Simulation summary

Formula & Space group & System & Method & Remark & Result \\
\hline
Mg3Cd2HgTe6 & Cm & +3% uniaxial strain along [100], other dimensions held & HSE06 & - & mean distance to the nearest neighbour 2.833 Å; shortest distance from Te to its first shell of neighbours 2.816 Å; longest distance from Te to its first shell of neighbours 2.884 Å \\
Cu3MnS4 & P-43m, #215 & - & r2SCAN & - & Neel temperature 19 K; mean field temperature 33 K; Curie Weiss temperature 2.3 K; magnon bandwidth 21 meV; fastest magnon speed 3.5 km/s \\
Mg2Pt3Sn2 & R3m, #160 & - & r2SCAN & - & states at the Fermi level 0.38 per eV per atom \\
W5B21 & P6_3/m, #176 & - & vdW-DF-cx & in the model cell's axes, which needn't be the real crystal's & elastic constant C11 610 GPa; elastic constant C12 112 GPa; elastic constant C13 150 GPa; elastic constant C33 535 GPa; elastic constant C44 260 GPa; elastic constant C66 249 GPa \\